Calculated properties

| Crystal | Symmetry | System | Theory | Remark | Highest zone-center phonon frequency [cm-1] |
|---|---|---|---|---|---|
| C49 zirconium disilicide | - | (001) biaxial strain, ε = -1% | r²SCAN | without LO-TO splitting | 457 |
| ordered In0.625Ga0.375Se | P3m1 | - | MACE-MPA-0+D3(BJ) (machine-learned potential) | without LO-TO splitting | 275 |
| Mo2CrC2 | R-3m | - | GGA-PBEsol | without LO-TO splitting | 671 |
| Ni2Ta | Cmmm | constrained to the TaRh2 lattice | r²SCAN | without LO-TO splitting | 149 |
| HfAu2 | I4/mmm | at 9 GPa | GGA-PBEsol | without LO-TO splitting | 164 |
| Ni5TiAs | P4/mmm | - | PET-OMat-S (machine-learned potential) | without LO-TO splitting | 291 |
| aluminum orthoniobate | Cmmm | constrained to the TiNbO4 lattice | HSE | without LO-TO splitting | 769 |
| In3Al2NAs4 | Imm2 | - | GFN1-xTB (tight binding) | without LO-TO splitting | 554 |